Simulation summary

monoclinic Sc6PdAl3 (P2_1/m, #11) by DFT (r2SCAN) -> scandium 3d occupation number per atom 1.9, occupied Sc 3d band center relative to the Fermi level -1.50 eV, palladium 4d occupation number per atom 9.2, occupied Pd 4d band center relative to the Fermi level -3.66 eV, aluminum 3p occupation number per atom 2.6, occupied Al 3p band center relative to the Fermi level -2.27 eV
Cs3Cd2InBr8 (P-3m1) by r2SCAN+rVV10 -> indium 5p occupation number per atom 1.0, bromine 4p occupation number per atom 5.6, VBM-referenced center of mass of the occupied Br 4p partial DOS -2.45 eV
monoclinic CaAl2O4 (P2_1, #4) by DFT (r2SCAN) -> aluminum 3p occupation number per atom 0.7, VBM-referenced center of mass of the occupied Al 3p partial DOS -2.88 eV, oxygen 2p occupation number per atom 5.3, VBM-referenced center of mass of the occupied O 2p partial DOS -1.87 eV
BaCo2Ga2 (Fddd) by DFT (r2SCAN) -> barium 5p occupation number per atom 5.9, occupied Ba 5p band center relative to the Fermi level -13.33 eV, cobalt 3d occupation number per atom 7.9, occupied Co 3d band center relative to the Fermi level -1.68 eV, gallium 4s occupation number per atom 1.4, occupied Ga 4s band center relative to the Fermi level -6.32 eV